Simulation summary

formula; symmetry; theory; remark; result
Al3N2As; P3m1, #156; LDA; -; conventional cell volume (Z = 1) 79.80 Å³
TaN; P6/mmm, #191; r2SCAN; -; "unit cell volume 69.06 Å³; number of atoms in the cell 6"
In2Al2Sb3As; R3m; PET-OMAD-S (machine-learned potential); -; "unit-cell volume (hexagonal axes) 723.5 Å³; number of atoms in the cell 24"
LiNbO3; C2/m, #12; r2SCAN; -; "volume of the conventional unit cell (Z = 4) 241.4 Å³; volume per atom 12.07 Å³"
Mo2Ru2CoIrSi6; Fmm2; HISS; -; "volume of the conventional unit cell 709.6 Å³; number of formula units Z 4"
C54 TiGe2; Fddd, #70; LDA; -; "cell volume 363.4 Å³; number of formula units Z 8"
Zr2CrAg; I4/mmm; r2SCAN; -; unit-cell volume (16 atoms) 321.8 Å³
MgMnAu4Zn2; R-3m, #166; r2SCAN; -; unit cell volume (hexagonal axes, Z = 3) 389.8 Å³
Fe2CoNi; I4/mmm; vdW-DF2; -; cell volume (Z = 2) 96.64 Å³
Na2Li2TeSe3; P3m1, #156; r2SCAN; -; "unit cell volume 191.3 Å³; number of formula units Z 1; volume per atom 23.92 Å³"
C6H3F3; C2/c, #15; rVV10; -; "unit cell volume 511.4 Å³; number of formula units Z 4"
Ba(BF4)2; C2/m, #12; r2SCAN; -; "unit cell volume 277.4 Å³; number of formula units Z 2"
monoclinic Ba2BiTaO6; -; r2SCAN; -; "unit-cell volume (Z = 2) 316.1 Å³; volume per atom 15.80 Å³"
Cu9In2Ge; P4/mmm; LDA; -; "cell volume (12 atoms) 151.8 Å³; volume per atom 12.65 Å³"
MoReB; Fmmm; r2SCAN; -; volume of the conventional unit cell (Z = 8) 282.5 Å³
Cl; C2/m, #12; r2SCAN+D3(BJ); doubtful; "unit cell volume 214.9 Å³; number of atoms in the cell 8"